Calculated properties

Compound; Symmetry; Theory; Linear specific heat coefficient γ [mJ/(mol K²)]
hafnium cobalt zinc germanide (HfCo₂ZnGe₂); P3̄m1; PBEsol+DMFT; 16.614